At the DFT-r2SCAN level, PtPdB (P2/m) shows a cell volume (Z = 2) of 77.46 Å³ and a volume per atom of 12.91 Å³. According to PBE+D3, NiCeC2 (Amm2) has a unit cell volume of 101.6 Å³, a number of atoms in the cell of 8 and a volume per atom of 12.70 Å³. At the revPBE+D3 level, Ti2AlN (P63/mmc) shows a volume of the unit cell (Z = 2) of 100.2 Å³ and a volume per atom of 12.52 Å³. At the r2SCAN+U level, FeNiBe2O4 (P-3m1) shows a cell volume V (8 atoms) of 71.44 Å³.